[r²SCAN] IrLu3O6 in R-3, rhombohedral: unit cell volume (hexagonal axes, Z = 6) = 787.8 Å³
[PBEsol] CaMg2N2 in P-3m1: unit cell volume (Z = 1) = 65.12 Å³
[r²SCAN] Ba6PtTi5O18 in P3m1: unit cell volume = 400.8 Å³, number of formula units Z = 1, volume per atom = 13.36 Å³
[r²SCAN] AgAsS2 in C2/c, monoclinic: unit cell volume (Z = 4) = 329.8 Å³
[PBEsol] Li2NaI3Br6 in C2/m, monoclinic: unit cell volume (24 atoms) = 773.0 Å³
[r²SCAN] AlMoTi in P6_3/mmc, hexagonal: unit cell volume (Z = 2) = 93.30 Å³, volume per atom = 15.55 Å³
[PW91] AlBi2LaO6 in R3, rhombohedral: unit cell volume (hexagonal axes) = 447.4 Å³, number of formula units Z = 3
[r²SCAN] NiZrP in P6_3/mmc, hexagonal: unit cell volume (6 atoms) = 88.32 Å³
[OFR2] HfGe in Pnma, orthorhombic: unit cell volume (8 atoms) = 142.6 Å³, volume per atom = 17.82 Å³
[r²SCAN+rVV10] HgMgSe2 in Pmn2_1, orthorhombic: unit cell volume = 219.4 Å³, number of formula units Z = 2, volume per atom = 27.43 Å³
[PBE+U] Fe3Li5O8 in P2/m, monoclinic: unit cell volume (16 atoms) = 144.3 Å³
[r²SCAN] sodium pyrosulfate in P-1, triclinic: unit cell volume = 279.0 Å³, number of atoms in the cell = 22